{"compound": "beryllium fluoride (BeF2)", "space_group": "P21/c, #14", "method": "r2SCAN0", "conventional cell volume [Å³]": 288.2, "number of atoms in the cell": 24}
{"compound": "Zn6GeO8", "space_group": "Fm-3m", "method": "r2SCAN", "cell volume V (Z = 4) [Å³]": 612.8}
{"compound": "ScAlN2 (scandium aluminum nitride)", "space_group": "P-4m2, #115", "method": "PET-OMAD-S (machine-learned potential)", "unit cell volume (4 atoms) [Å³]": 49.06}
{"compound": "GeSiS4", "space_group": "I-4, #82", "method": "r2SCAN", "cell volume [Å³]": 279.4, "number of formula units Z": 2, "volume per atom [Å³]": 23.28}